## Be3AlAsTe3 [Pmn21], (120) surface
DFT (r2SCAN) results
surface energy: 0.3 J/m²

## CdEu3O [No. 221]
r²SCAN+rVV10 results
interband ε2 (3 eV): 5.4
interband ε2 (5 eV): 4.0